{"formula": "CsC2N5", "sg": "No. 15", "xc": "r2SCAN meta-GGA", "electron band mass [m₀]": 5.30}
{"formula": "Rb2ZrSi2O7", "sg": "P21/m", "xc": "r2SCAN meta-GGA", "electron band mass [m₀]": 1.40}
{"formula": "C24H10F10Hg", "sg": "No. 2", "xc": "r2SCAN+rVV10", "electron band mass [m₀]": 6.30}
{"formula": "CaZr4(PO4)6", "sg": "R-3", "xc": "r2SCAN meta-GGA", "electron band mass [m₀]": 13.00}
{"formula": "Rb3TlBe2F8", "sg": "No. 164", "xc": "r2SCAN meta-GGA", "electron band mass [m₀]": 2.10}
{"formula": "LiRaLaTeO6", "sg": "No. 216", "xc": "r2SCAN meta-GGA", "electron band mass [m₀]": 39.00}
{"formula": "Ca5Sn2P6", "sg": "No. 55", "xc": "r2SCAN meta-GGA", "electron band mass [m₀]": 0.28}
{"formula": "Rb2KTeH", "sg": "No. 123", "xc": "r2SCAN meta-GGA", "electron band mass [m₀]": 0.45}
{"formula": "Hf4SnS3Se7", "sg": "No. 156", "xc": "LAK", "electron band mass [m₀]": 0.53}
{"formula": "CrBr2Cl", "sg": "C2/m", "xc": "r2SCAN+U+rVV10", "electron band mass [m₀]": 4.10}
{"formula": "LaBiO2I2", "sg": "No. 99", "xc": "TASK", "electron band mass [m₀]": 0.30}
{"formula": "NaMgBr3", "sg": "No. 188", "xc": "r2SCAN+rVV10", "electron band mass [m₀]": 0.32}
{"formula": "Sr2Ca2AsS2Cl", "sg": "Imm2", "xc": "r2SCAN meta-GGA", "remark": "doubtful", "electron band mass [m₀]": 0.42}
{"formula": "Cs3Tl3CuBr8", "sg": "No. 12", "xc": "r2SCAN+rVV10", "electron band mass [m₀]": 47.00}
{"formula": "Ag2CuVTe4", "sg": "P-42m", "xc": "r2SCAN meta-GGA", "remark": "doubtful", "electron band mass [m₀]": 2.79}
{"formula": "Na2BiInTe4", "sg": "No. 10", "xc": "r2SCAN+rVV10", "electron band mass [m₀]": 0.30}
{"formula": "Zn2VN3", "sg": "Cmc21", "xc": "r2SCAN meta-GGA", "electron band mass [m₀]": 0.87}
{"formula": "C10H18Br2Sb4Te2Sn", "sg": "No. 2", "xc": "DFT-LDA", "electron band mass [m₀]": 0.71}
{"formula": "Ca4HfZr3S12", "sg": "No. 6", "xc": "v2-sregTM", "electron band mass [m₀]": 0.58}
{"formula": "RaGa2Br6", "sg": "No. 146", "case": "2D sheet, 1-layer", "xc": "rVV10", "electron band mass [m₀]": 0.96}
{"formula": "BaGe7N10", "sg": "No. 7", "xc": "r2SCAN meta-GGA", "electron band mass [m₀]": 0.30}
{"formula": "Zn4AlGaO7", "sg": "No. 194", "case": "ε_biax = +1.5% in the (0001) plane", "xc": "DFT (PBEsol)", "electron band mass [m₀]": 0.20}
{"formula": "CaC2", "sg": "I4/mmm", "case": "+3% biaxial strain in the (001) plane", "xc": "DFT (PBEsol)", "electron band mass [m₀]": 0.45}
{"formula": "CsAgFe2I8", "sg": "No. 147", "xc": "r2SCAN+U+rVV10", "electron band mass [m₀]": 9.60}